Computed values

compound & space group & functional & EFG tensor eigenvalue V$_{zz}$ for Si [×10²¹ V/m²] & quadrupole asymmetry parameter for silicon \\
\hline
YCo2Si2 & I4/mmm & r2SCAN meta-GGA & 2.15 & 0.00 \\